First-principles data

formula	symmetry	functional	result
orthorhombic HfVCo	Amm2, #38	r2SCAN meta-GGA	elastic stiffness constant C11 277 GPa; elastic stiffness constant C12 112 GPa; elastic stiffness constant C13 135 GPa; elastic stiffness constant C22 224 GPa; elastic stiffness constant C23 119 GPa; elastic stiffness constant C33 223 GPa
monoclinic Mg(IO3)2 (magnesium iodate)	P2_1, #4	r2SCAN meta-GGA	elastic stiffness constant C44 30.1 GPa; elastic stiffness constant C55 36.9 GPa; elastic stiffness constant C66 17.7 GPa; elastic stiffness constant C15 0.2 GPa; elastic stiffness constant C25 -0.3 GPa; elastic stiffness constant C35 -1.4 GPa
V2NiPd3	Pmm2	r2SCAN meta-GGA	elastic stiffness constant C11 309 GPa; elastic stiffness constant C12 137 GPa; elastic stiffness constant C13 76.4 GPa; elastic stiffness constant C22 247 GPa; elastic stiffness constant C23 174 GPa; elastic stiffness constant C33 301 GPa
BiSiTe3	R-3	r2SCAN+rVV10	elastic stiffness constant C11 62.9 GPa; elastic stiffness constant C12 20.2 GPa; elastic stiffness constant C13 11.5 GPa; elastic stiffness constant C33 24.7 GPa; elastic stiffness constant C44 10.1 GPa; elastic stiffness constant C14 -0.1 GPa
triclinic C7H13FeNO9	P-1, #2	r2SCAN+U+rVV10	elastic stiffness constant C44 26.3 GPa; elastic stiffness constant C55 16.6 GPa; elastic stiffness constant C66 9.6 GPa; elastic stiffness constant C14 0.4 GPa; elastic stiffness constant C15 5.7 GPa; elastic stiffness constant C16 0.4 GPa
monoclinic Ti8VBi2	C2/m, #12	r2SCAN meta-GGA	elastic stiffness constant C11 145 GPa; elastic stiffness constant C12 55.2 GPa; elastic stiffness constant C13 58.5 GPa; elastic stiffness constant C22 199 GPa; elastic stiffness constant C23 71.8 GPa; elastic stiffness constant C33 155 GPa
tetragonal Ca2NiF6	P4_2/mnm, #136	r2SCAN+U	elastic stiffness constant C11 101 GPa; elastic stiffness constant C12 79.8 GPa; elastic stiffness constant C13 65.3 GPa; elastic stiffness constant C33 159 GPa; elastic stiffness constant C44 23.8 GPa; elastic stiffness constant C66 77.3 GPa
monoclinic SrSO3 (strontium sulfite)	P2_1/m, #11	r2SCAN meta-GGA	elastic stiffness constant C46 3.8 GPa
tetragonal U2IrC2	I4/mmm, #139	r2SCAN meta-GGA	elastic stiffness constant C11 233 GPa; elastic stiffness constant C12 172 GPa; elastic stiffness constant C13 104 GPa; elastic stiffness constant C33 411 GPa; elastic stiffness constant C44 44.9 GPa; elastic stiffness constant C66 87.9 GPa
monoclinic Pb3(SeO3)2Cl2	C2/c, #15	r2SCAN meta-GGA	elastic stiffness constant C46 0.2 GPa
hexagonal BaCaNi4Ge2	P-6m2, #187	r2SCAN meta-GGA	elastic stiffness constant C11 188 GPa; elastic stiffness constant C12 74.5 GPa; elastic stiffness constant C13 27.9 GPa; elastic stiffness constant C33 113 GPa; elastic stiffness constant C44 13.3 GPa
C26H36N4O8Zn	P-1	r2SCAN+rVV10	elastic stiffness constant C44 7.0 GPa; elastic stiffness constant C55 9.3 GPa; elastic stiffness constant C66 5.7 GPa; elastic stiffness constant C14 -1.6 GPa; elastic stiffness constant C15 -3.2 GPa; elastic stiffness constant C16 0.4 GPa